Simulation summary

Ba2ScHO3 (I4mm)
functional: r²SCAN
density of states effective mass for electrons: 0.69 m_e
effective DOS N$_{c}$ (T = 300 K): 1.4e+19 per cm³
CB1–CB2 separation: 0.35 eV
effective mass of holes: 2.7 m_e
hole DOS mass m$_{dh}$: 9.9 m_e
effective density of states at the valence band edge at 300 K: 7.8e+20 per cm³

monoclinic ThOs$_{4}$As$_{10}$P$_{2}$ (C2/m, #12)
functional: GGA-PBEsol
total magnetic moment per atom: 0.0 μ_B/atom

cubic SrAlF$_{6}$ (Fm$\bar{3}$m, #225)
functional: r²SCAN
density of electronic states at ε$_{F}$: 1.35 per eV per atom

enargite-type Cu$_{3}$SbS$_{4}$
functional: HSE
calculated smallest direct band-gap energy E$_{g}$,dir: 0.48 eV
calculated band gap in the presence of spin-orbit coupling: 0.48 eV
calculated minimum direct band gap with spin-orbit coupling: 0.48 eV
lab value: Cu3SbS4 (famatinite, I-42m): band gap = 0.74 eV (298 K)

rhombohedral MgVN$_{2}$ (R$\bar{3}$m, #166)
functional: GGA-PBEsol
lowest zone-centre optic mode frequency (negative when imaginary): 134.0 cm⁻¹

chalcopyrite Ga$_{0.5}$Al$_{0.5}$P
functional: r²SCAN
F$_{vib}$ including zero-point energy at 50 K: 52 meV atom⁻¹
F$_{vib}$ including zero-point energy at 100 K: 50 meV atom⁻¹
F$_{vib}$ including zero-point energy at 200 K: 39 meV atom⁻¹
F$_{vib}$ including zero-point energy at 298 K: 20 meV atom⁻¹
F$_{vib}$ including zero-point energy at 600 K: -79 meV atom⁻¹
F$_{vib}$ including zero-point energy at 1000 K: -268 meV atom⁻¹

monoclinic Dy$_{4}$B$_{4}$O$_{11}$F$_{2}$ (C2/c, #15)
functional: r²SCAN
mean Bader atomic volume of dysprosium: 12.8 Å^3
mean Bader atomic volume of boron: 1.2 Å^3
mean Bader atomic volume of oxygen: 11.6 Å^3
mean Bader atomic volume of fluorine: 11.8 Å^3

orthorhombic BaCu$_{2}$S$_{3}$ (Immm, #71)
functional: r²SCAN
shear modulus μ: 21.5 GPa
Young's modulus: 58.6 GPa
ν: 0.36
density: 4.93 g cm⁻³
inverse volume compressibility: 68.1 GPa
universal elastic anisotropy index: 1.4

monoclinic Rb$_{3}$Mg$_{2}$NpS$_{6}$ (C2/m, #12)
functional: r2SCAN+rVV10
average net Bader charge per Rb atom: 0.79 e
average net Bader charge per Mg atom: 1.71 e
average net Bader charge per Np atom: 2.08 e
average net Bader charge per S atom: -1.31 e

monoclinic ordered Ba$_{0.5}$Sr$_{0.5}$Mg (Cm, #8)
functional: r²SCAN
mean Bader atomic volume of barium: 37.3 Å^3
mean Bader atomic volume of strontium: 28.0 Å^3
mean Bader atomic volume of magnesium: 45.4 Å^3

triclinic Cu$_{2}$ZnSiTe$_{3}$S (P1, #1)
functional: r2SCAN+rVV10 with the gap of HSE06, with independent particles
Im(ñ) of the film at 365 nm: 1.13
film RI at 365 nm: 3.61

hexagonal AsTeBr (P6$_{3}$mc, #186)
functional: PET-OMat-S+D3(BJ) (machine-learned potential)
remark: without LO-TO splitting
ω$_{max}$(Γ): 243 cm⁻¹

orthorhombic YSc$_{2}$Cu$_{4}$Ge$_{2}$Si$_{2}$ (Immm, #71)
functional: r²SCAN
absorption cross section per unit volume of a small sphere in water from 400 to 700 nm: 11 μm²/μm³
absorption cross section per unit volume of a small sphere in water from 700 to 1350 nm: 4.9 μm²/μm³

orthorhombic K$_{2}$LiSrCl$_{5}$ (Cmc2$_{1}$, #36)
functional: r2SCAN+rVV10 shifted to the HSE06 gap
refractive index along the a axis at 589 nm: 1.64
RI at 589 nm (along b): 1.64
refractive index at 589 nm for light polarized along c: 1.63

tetragonal RbMgAgTe$_{2}$ (I$\bar{4}$m2, #119)
functional: SCAN
calculated lowest direct band-gap energy E$_{dir}$: 1.961 eV

ordered inverse spinel Mg$_{2}$SnO$_{4}$ (P4$_{1}$22, #91), absolute temperature 600 K
functional: r²SCAN
lattice thermal conductivity along the a axis within a single 100 nm grain: 4.4 W/(m·K)
single-grain lattice thermal conductivity κ$_{l}$ (b axis, 100 nm grain): 4.4 W/(m·K)
lattice thermal conductivity along the c axis within a single 100 nm grain: 4.8 W/(m·K)

tetragonal BaAg$_{2}$Ge$_{2}$ (I4/mmm, #139)
functional: r²SCAN
incompressibility: 64 GPa

triclinic CaWON$_{2}$ (P1, #1)
functional: HSE
calculated smallest direct band-gap energy E$_{g}$,dir: 3.76 eV
calculated band gap in the presence of spin-orbit coupling: 3.52 eV
calculated minimum direct band gap with spin-orbit coupling: 3.71 eV

cubic K$_{2}$CaPbCl$_{6}$ (Fm$\bar{3}$m, #225)
functional: GGA-PBEsol
lowest zone-centre optic mode frequency (negative when imaginary): -68.01 cm⁻¹
ε$_{∞}$ (isotropic average): 2.934
photon energy at which the absorption coefficient reaches 10 μm⁻¹: 4.394 eV
power reflection coefficient at 589 nm: 9.202 %
RI at 589 nm: 1.871
k (589 nm): 0.000

orthorhombic Ba$_{3}$Sn$_{4}$Bi$_{4}$ (Immm, #71)
functional: r2SCAN+rVV10
enthalpy of formation: -0.6 eV per atom

Ce2Co7B3 (P6/mmm)
functional: r²SCAN
density: 8.61 g cm⁻³

rhombohedral BiMg$_{2}$FeO$_{6}$ (R3, #146), absolute temperature 600 K
functional: r2SCAN+U
a-axis lattice thermal conductivity: 4.0 W/(m·K)
phonon thermal conductivity along b: 4.0 W/(m·K)
LTC along the c-axis: 4.2 W/(m·K)

TaMn2B4 (Immm)
functional: r²SCAN
stiffness coefficient c$_{44}$: 217 GPa
stiffness coefficient c$_{55}$: 206 GPa
stiffness coefficient c$_{66}$: 240 GPa

amorphous niobium hafnium tellurium oxide (Hf/(Nb+Hf+Te) = 0.33, Te/(Nb+Hf+Te) = 0.07)
functional: r2SCAN+rVV10
remark: a learned potential made the glass; this method failed its lab check; its conductivities tend to be low
harmonic Allen-Feldman heat conductivity at 300 K: 0.753 W/(m·K)
thermal diffusivity a (T = 300 K): 0.333 mm²/s